DFT results

Task: estimate the ensemble Monte Carlo (on r²SCAN's valleys corrected by HSE06, with an input set by hand) result for As4 Se8 Si1 in F-43m, #216 (bands: hse06, direction: fastest, kelvin: 300, field: 100, length: 50, mass: 0.5) (remark: with an input chosen by hand, with imaginary phonons left out).
Answer: Monte Carlo electron mobility along the field 46 cm²/(V s)